1. ZnRhF6 (R-3): LDA theoretical energy band gap 0.00 eV
2. TiGa2O2 (P2/m): r2SCAN V/N 14.9 Å3/atom
3. Cd2SnSiAs4 (I-4): HSE06+D3 V/N 25.0 Å3/atom
4. 2H delafossite CoAgO2: r2SCAN+U in-plane (ab) electron effective mass 0.73 m_e, electron effective mass along c 0.63 m_e
5. In2RuO5 (C2/m): r2SCAN V/N 12.2 Å3/atom
6. BiPd4BaP2 (P4/mmm): LDA density of states within about 0.4 eV of the Fermi energy 0.618 states/eV per atom
7. IrMoZr2 (Fm-3m): r2SCAN reflectivity for light of wavelength 450 nm 58 %, reflectivity for light of wavelength 550 nm 50 %, reflectivity for light of wavelength 633 nm 56 %, reflectivity for light of wavelength 650 nm 57 %
8. VTe2 (R-3m): r2SCAN+rVV10 avg. Bader charge (V) 1.12 e, avg. Bader charge (Te) -0.56 e
9. CdS(10-10) covered by K: r2SCAN interface energy -1.88 J m-2
10. Ag2SO3 (P21/c), substitutional chlorine on the oxygen site (ClO), on the 4e position, fractional coordinates 0.31, 0.69, 0.47: r2SCAN with HSE06 band edges (remark: further charges may be stable) E_ZPL (electron capture, initial charge +1) 2.00 eV, structural relaxation energy after a defect of charge +1 captures an electron 1.06 eV, mean phonon energy E_ph for capture of an electron by the +1 charge state 54 meV, classical electron capture barrier ΔE_b (initial charge +1) 0.21 eV, emission peak energy for radiative electron capture in charge state +1 0.94 eV, emission FWHM at room temperature for electron capture in charge state +1 0.64 eV
11. C5H4ClN3O2 (Pnma): r2SCAN+rVV10 principal EFG component V_zz at the Cl site 34.1 ×10²¹ V/m², η_Q(Cl) 0.16, magnitude of the Cl quadrupole coupling constant 67.4 MHz, highest zero-field quadrupole resonance frequency of the Cl nuclei 33.9 MHz
12. HfS3 (P21/m), substitutional chlorine on the sulfur site (ClS), on the 2e position, fractional coordinates 0.74, 0.25, 0.45: r2SCAN+rVV10 with HSE06 band edges (remark: further charges may be stable) (+1/0) CTL above the VBM 1.87 eV, donor ionization energy (+1/0) 0.10 eV